Computed values

Formula, Symmetry, Theory, Remark, Result
Fe3Pt2, I4/mmm, PBEsol, doubtful: it relaxed to a cell whose proportions differ from the given one's by over 8%, cell volume (10 atoms) 130.9 Å³
YSbO₄, P2₁/c, r2SCAN+D3(BJ), -, cell volume (12 atoms) 154.9 Å³
CeCl₂F₂, Cmmm, r2SCAN+rVV10, -, cell volume 198.9 Å³; number of formula units Z 2
InLiO, C2/m, PBE, -, cell volume 435.4 Å³; number of formula units Z 8
tetragonal CsO₂, I4/mmm, r2SCAN, -, cell volume (6 atoms) 138.5 Å³
LaZrN₂, P4/mmm, PBEsol, -, cell volume 59.30 Å³; number of formula units Z 1
Sr₅Nb₅O₁₇, Pnnm, r2SCAN, -, cell volume 742.0 Å³; number of formula units Z 2
MgPdBi₂, Pm, r2SCAN+rVV10, -, cell volume (Z = 4) 405.0 Å³; volume per atom 25.31 Å³